Computed values

MnNbO₃F [P2₁/m, monoclinic]; r2SCAN+U; electron occupation of the 3d subshell per manganese atom: 5.1; occupied Mn 3d band centre relative to the VBM: -2.39 eV; electron occupation of the 4d subshell per niobium atom: 2.5; occupied Nb 4d band centre relative to the VBM: -4.75 eV; electron occupation of the 2p subshell per oxygen atom: 4.9; occupied O 2p band centre relative to the VBM: -3.51 eV
ordered AuIn₀.₅Al₀.₅ [P2₁/m, monoclinic]; DFT-r2SCAN; electron occupation of the 3p subshell per aluminum atom: 2.2; Al 3p-band center vs. EF (occupied states): -4.35 eV
CuGa2AsSe2 [Cmc21]; DFT-r2SCAN; electron occupation of the 3d subshell per copper atom: 9.8; occupied Cu 3d band centre relative to the VBM: -2.20 eV; electron occupation of the 4s subshell per gallium atom: 1.1; occupied Ga 4s band centre relative to the VBM: -7.49 eV; electron occupation of the 4p subshell per gallium atom: 1.7; electron occupation of the 4s subshell per arsenic atom: 1.6
TaPd2Zn [P4/mmm]; DFT-r2SCAN; electron occupation of the 5d subshell per tantalum atom: 4.0; Ta 5d-band center vs. EF (occupied states): -2.49 eV; electron occupation of the 4d subshell per palladium atom: 9.3; Pd 4d-band center vs. EF (occupied states): -3.74 eV; electron occupation of the 3d subshell per zinc atom: 10; Zn 3d-band center vs. EF (occupied states): -7.56 eV
C₁₄H₁₅Cl₂N₃Zn [P-1, triclinic]; r2SCAN+rVV10; electron occupation of the 2p subshell per carbon atom: 2.7; occupied C 2p band centre relative to the VBM: -5.62 eV; electron occupation of the 3p subshell per chlorine atom: 5.7; occupied Cl 3p band centre relative to the VBM: -2.35 eV
Na₃Ba₂PaTe₆ [C2/m, monoclinic]; r2SCAN+rVV10; electron occupation of the 5p subshell per barium atom: 6.0; occupied Ba 5p band centre relative to the VBM: -12.64 eV; electron occupation of the 6d subshell per protactinium atom: 2.8; electron occupation of the 5f subshell per protactinium atom: 1.7; occupied Pa 5f band centre relative to the VBM: -0.72 eV; electron occupation of the 5s subshell per tellurium atom: 1.8
PbBiF₅ [P1, triclinic]; DFT-r2SCAN; electron occupation of the 6s subshell per lead atom: 1.9; occupied Pb 6s band centre relative to the VBM: -4.15 eV; electron occupation of the 6p subshell per lead atom: 0.7; occupied Pb 6p band centre relative to the VBM: -3.12 eV; electron occupation of the 6s subshell per bismuth atom: 1.8; occupied Bi 6s band centre relative to the VBM: -7.48 eV
Cu2AuBr8 [C2/m]; r2SCAN+U+rVV10; electron occupation of the 3d subshell per copper atom: 9.6; occupied Cu 3d band centre relative to the VBM: -2.62 eV; electron occupation of the 5d subshell per gold atom: 9.2; occupied Au 5d band centre relative to the VBM: -4.23 eV; electron occupation of the 4p subshell per bromine atom: 5.3; occupied Br 4p band centre relative to the VBM: -2.25 eV
LaAuSb [P6₃/mmc, hexagonal]; r2SCAN+rVV10; electron occupation of the 5d subshell per lanthanum atom: 2.2; La 5d-band center vs. EF (occupied states): -2.91 eV; electron occupation of the 4f subshell per lanthanum atom: 0.2; La 4f-band center vs. EF (occupied states): -2.39 eV; electron occupation of the 5d subshell per gold atom: 9.6; Au 5d-band center vs. EF (occupied states): -5.18 eV
Cs2Pb2TeS2 [C2/m]; r2SCAN+rVV10; electron occupation of the 5p subshell per cesium atom: 6.0; occupied Cs 5p band centre relative to the VBM: -8.81 eV; electron occupation of the 6s subshell per lead atom: 1.9; occupied Pb 6s band centre relative to the VBM: -7.51 eV; electron occupation of the 6p subshell per lead atom: 1.7; electron occupation of the 5s subshell per tellurium atom: 1.8
Sr₄ScTi₃O₁₂ [Im-3m, cubic]; DFT-r2SCAN; electron occupation of the 3d subshell per scandium atom: 1.3; Sc 3d-band center vs. EF (occupied states): -2.61 eV; electron occupation of the 3d subshell per titanium atom: 2.0; Ti 3d-band center vs. EF (occupied states): -3.16 eV; electron occupation of the 2p subshell per oxygen atom: 5.0; O 2p-band center vs. EF (occupied states): -2.03 eV
BaZnGa [P-1, triclinic]; DFT-r2SCAN; electron occupation of the 4p subshell per gallium atom: 3.2; Ga 4p-band center vs. EF (occupied states): -1.80 eV
Co₂SiP [P2₁/c, monoclinic]; DFT-r2SCAN; electron occupation of the 3d subshell per cobalt atom: 8.0; Co 3d-band center vs. EF (occupied states): -2.37 eV; electron occupation of the 3p subshell per silicon atom: 2.8; Si 3p-band center vs. EF (occupied states): -4.46 eV; electron occupation of the 3p subshell per phosphorus atom: 3.5; P 3p-band center vs. EF (occupied states): -5.38 eV
Ni₃Al₄ [Ia-3d, cubic]; DFT-r2SCAN; electron occupation of the 3d subshell per nickel atom: 8.9; Ni 3d-band center vs. EF (occupied states): -2.59 eV; electron occupation of the 3p subshell per aluminum atom: 2.3; Al 3p-band center vs. EF (occupied states): -4.22 eV
Sr₃HfV₂O₉ [C2, monoclinic]; r2SCAN+U; electron occupation of the 5d subshell per hafnium atom: 1.8; occupied Hf 5d band centre relative to the VBM: -4.48 eV; electron occupation of the 3d subshell per vanadium atom: 2.9; occupied V 3d band centre relative to the VBM: -3.74 eV; electron occupation of the 2p subshell per oxygen atom: 5.1; occupied O 2p band centre relative to the VBM: -3.52 eV
Li₄PbPdO₆ [C2, monoclinic]; DFT-r2SCAN; electron occupation of the 6s subshell per lead atom: 0.9; occupied Pb 6s band centre relative to the VBM: -6.89 eV; electron occupation of the 6p subshell per lead atom: 0.9; occupied Pb 6p band centre relative to the VBM: -3.70 eV; electron occupation of the 4d subshell per palladium atom: 7.9; occupied Pd 4d band centre relative to the VBM: -3.46 eV